We ran r2SCAN+D3(BJ) on the (110) face of Ti₃AlO in Cmcm (11.6 Å film) and found that its surface energy σ is 2.62 J/m2. When the (112) surface of (BF3)(SOClF)(CF4)2 in P1 is calculated with r2SCAN+D4, the surface energy σ is 0.07 J/m2. When the (001) face of HfIn₂ in I4₁/amd (6.7 Å film) is calculated with WC (remark: doubtful: it includes the strain energy of another functional's geometry), the surface energy σ is 1.40 J/m2. When the (101̄) face of Sr₇PdGa₁₆Te₁₆Se₁₆ in P2 is calculated with r2SCAN, the surface energy σ is 0.25 J/m2.